DFT results

Crystal	Symmetry	Method	Remark	Result
chalcopyrite BeGeAs2	-	DFT-r2SCAN	-	volume of the unit cell 317.0 Å³; number of formula units Z 4; volume per atom 19.81 Å³
MgCo2In	Fm-3m	r2SCAN+rVV10	-	volume of the unit cell 220.4 Å³; number of atoms in the cell 16; volume per atom 13.77 Å³
Cd3Zn2Se4Te	Cm, No. 8	PET-OMat-S (machine-learned potential)	-	volume of the unit cell (20 atoms) 568.5 Å³
RuIrTaSe6	C2/m, No. 12	r2SCAN+rVV10	-	volume of the unit cell 1544 Å³; number of atoms in the cell 72
hexagonal close-packed Mo	-	PBEsol+SOC	-	volume of the unit cell 31.32 Å³; number of atoms in the cell 2
La3TlIn	Imm2, No. 44	rev-vdW-DF2	-	volume of the unit cell 331.4 Å³; number of atoms in the cell 10; volume per atom 33.14 Å³
In5AgS8	F-43m	DFT-HSE06	-	volume of the unit cell 1286 Å³; number of atoms in the cell 56; volume per atom 22.97 Å³
Cr8Ru	I4/mmm	MACE-MPA-0 (machine-learned potential)	-	volume of the unit cell (Z = 2) 216.8 Å³
Cu3Ge	Pm-3m, No. 221	DFT-r2SCAN	-	volume of the unit cell 49.90 Å³; number of atoms in the cell 4
double perovskite Ba2YTaO6	Fm-3m, No. 225	r2SCAN+rVV10	-	volume of the unit cell 599.6 Å³; number of formula units Z 4
TaPtCu4	F-43m, No. 216	MS1	-	volume of the unit cell (Z = 4) 300.0 Å³
Ti2NbN3	Immm, No. 71	PET-MAD-S 1.6 (machine-learned potential)	-	volume of the unit cell 119.1 Å³; number of atoms in the cell 12
Ti3IrNi3Si5	R3m, No. 160	DFT-PBEsol	-	volume of the unit cell (hexagonal axes) 523.7 Å³; number of formula units Z 3
La2Co3RhPt6	C2/m, No. 12	DFT-r2SCAN	not the ground state	volume of the unit cell (Z = 2) 424.2 Å³
C14H14Cl2N2OZn	P-1, No. 2	r2SCAN+D3(BJ)-ATM	-	volume of the unit cell (Z = 2) 725.9 Å³
CuAg2Al3S6	C2	DFT-r2SCAN	-	volume of the unit cell 484.8 Å³; number of formula units Z 2
InAl3P4	P3m1, No. 156	DFT-PBEsol	-	volume of the unit cell 172.9 Å³; number of formula units Z 1
Cd2GaNbO6	P4/mmm, No. 123	DFT-PBEsol	-	volume of the unit cell 120.6 Å³; number of atoms in the cell 10
Pb3WN4	I-43m, No. 217	DFT-r2SCAN	-	volume of the unit cell (16 atoms) 279.7 Å³; volume per atom 17.48 Å³
Ta6NiAl	Pm-3, No. 200	HSEsol	-	volume of the unit cell 131.5 Å³; number of atoms in the cell 8; volume per atom 16.44 Å³
Cu5Pd3Sn3	Cm, No. 8	r2SCAN+rVV10	-	volume of the unit cell (Z = 2) 326.7 Å³
ScBiO3	R3c, No. 161	DFT-PBE	-	volume of the unit cell (hexagonal axes) 424.1 Å³; number of atoms in the cell 30
Sr2SnRuO6	I4/m, No. 87	MACE-MPA-0 (machine-learned potential)	-	volume of the unit cell 264.8 Å³; number of formula units Z 2
NbAs	Pnma	DFT-r2SCAN	-	volume of the unit cell (Z = 4) 144.6 Å³
CaAl2C2	P-3m1	DFT-r2SCAN	-	volume of the unit cell 64.60 Å³; number of atoms in the cell 5
Na2H(BH4)	R3m, No. 160	DFT-r2SCAN	-	volume of the unit cell (hexagonal axes, 24 atoms) 257.0 Å³
In5AlAs2Sb4	P3m1, No. 156	DFT-PBEsol	-	volume of the unit cell 378.2 Å³; number of atoms in the cell 12
In2Ga3As3S3	Pmm2	r2SCAN+rVV10	-	volume of the unit cell 269.1 Å³; number of formula units Z 1
YLuSi2O7	C2, No. 5	DFT-PBE	-	volume of the unit cell (Z = 2) 287.4 Å³
LiNbVMoB6	Pnma, No. 62	DFT-r2SCAN	-	volume of the unit cell 365.2 Å³; number of formula units Z 4; volume per atom 9.130 Å³
Be2InSi2N5	C2, No. 5	DFT-r2SCAN	-	volume of the unit cell 190.6 Å³; number of formula units Z 2
Mn2AuZn	P4/mmm, No. 123	SevenNet-0 (machine-learned potential)	not the ground state	volume of the unit cell (4 atoms) 63.17 Å³; volume per atom 15.79 Å³